Simulation summary

formula	symmetry	system	theory	remark	result
Sc₅Tl₆	No. 71	-	r²SCAN	-	states at the Fermi level per eV per atom of its element (Sc 3d) 0.78; states at the Fermi level per eV per atom of its element (Tl 6s) 0.030; states at the Fermi level per eV per atom of its element (Tl 6p) 0.22
quartz-type GeO₂	-	V_Ge–Si_Ge	HSE	Si_Ge–v_Ge(-4) may not be converged; Si_Ge–v_Ge can rearrange into a lower defect	net spin moment (charge -4) 0 μB